Simulation summary

Calculations on an iron substitutional on molybdenum in Ag$_2$Mo$_2$O$_7$ (No. 2) (Wyckoff site 2i, x = 0.33, y = 0.32, z = 0.75) with r2SCAN with HSE06 band edges yield a ZPL energy for hole capture by the -2 charge state of 2.07 eV, a Franck-Condon shift d$_{FC}$ for capture of a hole by a center of charge -2 of 0.72 eV, an average vibrational quantum for hole capture by a center of charge -2 of 50 meV, a lower-bound Huang-Rhys factor for capture of a hole by the defect with charge -2 of 14.4 and a PL peak position for radiative hole capture by the -2 charge state of 1.35 eV.
With r2SCAN with HSE06 band edges, we obtain for a nickel substitutional on tantalum in Sr$_2$InTaO$_6$ (No. 14) a ZPL energy for hole capture by the -3 charge state of 3.04 eV, a Franck-Condon shift d$_{FC}$ for capture of a hole by a center of charge -3 of 0.97 eV, an average vibrational quantum for hole capture by a center of charge -3 of 61 meV, a lower-bound Huang-Rhys factor for capture of a hole by the defect with charge -3 of 16.0, a classical barrier height E$_b$ for nonradiative h⁺ capture at q = -3 of 1.11 eV and a PL peak position for radiative hole capture by the -3 charge state of 2.07 eV.
Calculations on an oxygen-site vacancy in LiNbO3-type ZnTiO$_3$ (No. 161) with r2SCAN with HSE06 band edges yield a ZPL energy for hole capture by the 0 charge state of 3.12 eV, a Franck-Condon shift d$_{FC}$ for capture of a hole by a center of charge 0 of 1.21 eV, an average vibrational quantum for hole capture by a center of charge 0 of 43 meV, a lower-bound Huang-Rhys factor for capture of a hole by the defect with charge 0 of 28.2, a classical barrier height E$_b$ for nonradiative h⁺ capture at q = 0 of 0.75 eV and a PL peak position for radiative hole capture by the 0 charge state of 1.91 eV.
With HSE, we obtain for a silver substitutional on mercury in cinnabar (HgS) an E$_{ZPL}$ (electron capture, initial charge 0) of 1.70 eV, a Franck-Condon shift d$_{FC}$ for capture of an electron by a center of charge 0 of 0.38 eV, an average phonon energy ⟨ħω⟩ for electron trapping at a defect of charge 0 of 20 meV, a lower bound to the Huang-Rhys S factor for electron capture at a centre in charge state 0 of 19.3, a classical CC-diagram barrier to nonradiative electron trapping by a defect of charge 0 of 1.13 eV and a photoluminescence peak energy for radiative recombination of a conduction-band electron with the defect in charge state 0 of 1.32 eV.
With HSE, we obtain for interstitial As in CuAu-ordered GaAlAs2 (P-4m2) an E$_{ZPL}$ (electron capture, initial charge 0) of 1.01 eV, a Franck-Condon shift d$_{FC}$ for capture of an electron by a center of charge 0 of 0.22 eV, an average phonon energy ⟨ħω⟩ for electron trapping at a defect of charge 0 of 32 meV, a lower bound to the Huang-Rhys S factor for electron capture at a centre in charge state 0 of 7.0, a classical CC-diagram barrier to nonradiative electron trapping by a defect of charge 0 of 0.70 eV and a photoluminescence peak energy for radiative recombination of a conduction-band electron with the defect in charge state 0 of 0.78 eV.
Calculations on a selenium antisite on the gallium site in Ga$_2$TeSe$_2$ (No. 109) with r2SCAN+rVV10 with HSE06 band edges (remark: further charges may be stable) yield an E$_{ZPL}$ (electron capture, initial charge 0) of 1.57 eV, a Franck-Condon shift d$_{FC}$ for capture of an electron by a center of charge 0 of 0.48 eV, an average phonon energy ⟨ħω⟩ for electron trapping at a defect of charge 0 of 19 meV, a lower bound to the Huang-Rhys S factor for electron capture at a centre in charge state 0 of 25.9, a classical CC-diagram barrier to nonradiative electron trapping by a defect of charge 0 of 0.61 eV and a photoluminescence peak energy for radiative recombination of a conduction-band electron with the defect in charge state 0 of 1.09 eV.
Calculations on an yttrium-site vacancy in orthorhombic perovskite YCoO$_3$ with r2SCAN with HSE06 band edges (remark: further charges may be stable) yield a ZPL energy for hole capture by the 0 charge state of 1.64 eV, a Franck-Condon shift d$_{FC}$ for capture of a hole by a center of charge 0 of 0.22 eV, an average vibrational quantum for hole capture by a center of charge 0 of 48 meV, a lower-bound Huang-Rhys factor for capture of a hole by the defect with charge 0 of 4.5, a classical barrier height E$_b$ for nonradiative h⁺ capture at q = 0 of 2.33 eV and a PL peak position for radiative hole capture by the 0 charge state of 1.42 eV.
With r2SCAN with HSE06 band edges, we obtain for an oxygen self-interstitial in Ca$_2$ZnO$_3$ (No. 36) a ZPL energy for hole capture by the -2 charge state of 2.37 eV, a Franck-Condon shift d$_{FC}$ for capture of a hole by a center of charge -2 of 0.85 eV, an average vibrational quantum for hole capture by a center of charge -2 of 44 meV, a lower-bound Huang-Rhys factor for capture of a hole by the defect with charge -2 of 19.5, a classical barrier height E$_b$ for nonradiative h⁺ capture at q = -2 of 0.67 eV and a PL peak position for radiative hole capture by the -2 charge state of 1.51 eV.
Calculations on a tellurium antisite on the cadmium site in CdTe with r2SCAN+rVV10 with HSE06 band edges yield an E$_{ZPL}$ (electron capture, initial charge +1) of 1.09 eV, a Franck-Condon shift d$_{FC}$ for capture of an electron by a center of charge +1 of 0.39 eV, an average phonon energy ⟨ħω⟩ for electron trapping at a defect of charge +1 of 13 meV, a classical CC-diagram barrier to nonradiative electron trapping by a defect of charge +1 of 0.32 eV, a photoluminescence peak energy for radiative recombination of a conduction-band electron with the defect in charge state +1 of 0.71 eV and a spectral width of the emission at room temperature (e⁻ capture, initial q = +1) of 0.34 eV.
Calculations on N on S's site in Y4Si2O7S3 (I41/amd) (site 16f at 0.35 0 0) with r2SCAN with HSE06 band edges yield an E$_{ZPL}$ (electron capture, initial charge 0) of 2.70 eV, a Franck-Condon shift d$_{FC}$ for capture of an electron by a center of charge 0 of 0.98 eV, an average phonon energy ⟨ħω⟩ for electron trapping at a defect of charge 0 of 35 meV, a lower bound to the Huang-Rhys S factor for electron capture at a centre in charge state 0 of 28.2, a classical CC-diagram barrier to nonradiative electron trapping by a defect of charge 0 of 0.75 eV and a photoluminescence peak energy for radiative recombination of a conduction-band electron with the defect in charge state 0 of 1.71 eV.
Calculations on a zirconium self-interstitial in ZrSi$_2$O$_6$ (No. 15) with r2SCAN with HSE06 band edges yield a ZPL energy for hole capture by the +2 charge state of 3.86 eV, a Franck-Condon shift d$_{FC}$ for capture of a hole by a center of charge +2 of 0.97 eV, an average vibrational quantum for hole capture by a center of charge +2 of 71 meV, a lower-bound Huang-Rhys factor for capture of a hole by the defect with charge +2 of 13.6, a classical barrier height E$_b$ for nonradiative h⁺ capture at q = +2 of 2.17 eV and a PL peak position for radiative hole capture by the +2 charge state of 2.90 eV.
Calculations on a tantalum antisite on the magnesium site in corundum-type Mg$_4$Ta$_2$O$_9$ (crystallographic site 4d, x/a = 1/3, y/b = 2/3, z/c = 0.31) with DD-RSH-CAM yield a ZPL energy for hole capture by the +2 charge state of 5.16 eV, a Franck-Condon shift d$_{FC}$ for capture of a hole by a center of charge +2 of 1.38 eV, an average vibrational quantum for hole capture by a center of charge +2 of 80 meV, a lower-bound Huang-Rhys factor for capture of a hole by the defect with charge +2 of 17.2, a classical barrier height E$_b$ for nonradiative h⁺ capture at q = +2 of 2.59 eV and a PL peak position for radiative hole capture by the +2 charge state of 3.78 eV.
With r2SCAN with HSE06 band edges, we obtain for Ge vacancy in AgAlGe2O6 (C2/c) (remark: further charges may be stable) an E$_{ZPL}$ (electron capture, initial charge 0) of 1.72 eV, a Franck-Condon shift d$_{FC}$ for capture of an electron by a center of charge 0 of 0.82 eV, an average phonon energy ⟨ħω⟩ for electron trapping at a defect of charge 0 of 63 meV, a classical CC-diagram barrier to nonradiative electron trapping by a defect of charge 0 of 0.25 eV, a photoluminescence peak energy for radiative recombination of a conduction-band electron with the defect in charge state 0 of 0.90 eV and a spectral width of the emission at room temperature (e⁻ capture, initial q = 0) of 0.58 eV.
With r2SCAN with HSE06 band edges, we obtain for interstitial tungsten in GaN (remark: further charges may be stable) an E$_{ZPL}$ (electron capture, initial charge +3) of 1.71 eV and a spectral width of the emission at room temperature (e⁻ capture, initial q = +3) of 0.54 eV.
Calculations on an oxygen self-interstitial in zircon-type ScVO$_4$ (No. 141) with r2SCAN with HSE06 band edges yield a ZPL energy for hole capture by the -2 charge state of 2.54 eV, a Franck-Condon shift d$_{FC}$ for capture of a hole by a center of charge -2 of 1.24 eV, an average vibrational quantum for hole capture by a center of charge -2 of 46 meV, a lower-bound Huang-Rhys factor for capture of a hole by the defect with charge -2 of 27.2, a classical barrier height E$_b$ for nonradiative h⁺ capture at q = -2 of 0.34 eV and a PL peak position for radiative hole capture by the -2 charge state of 1.30 eV.
With r2SCAN with HSE06 band edges, we obtain for a carbon substitutional on nitrogen in MgSnN$_2$ (No. 33) (4a site at (0.08, 0.62, 0.38)) a ZPL energy for hole capture by the -1 charge state of 1.65 eV, a Franck-Condon shift d$_{FC}$ for capture of a hole by a center of charge -1 of 0.43 eV, an average vibrational quantum for hole capture by a center of charge -1 of 53 meV, a lower-bound Huang-Rhys factor for capture of a hole by the defect with charge -1 of 8.2 and a PL peak position for radiative hole capture by the -1 charge state of 1.22 eV.